NiPd3 (I4/mmm) | r²SCAN + spin-orbit coupling | anisotropy field 3.4 T | magnetic hardness parameter √(K/(μ₀M_s²)) 2.06 | upper bound on (BH)_max 32 kJ/m³ | spin magnetisation 0.40 T